Simulation summary

V2O3F (#63) by HSE06 => mean free path above which phonons carry half of the heat at 300 K (Boltzmann transport, HSE06) 49.3 nm, four-phonon scattering fraction for heat-carrying phonons at 300 K (BTE, HSE06) 4.0 %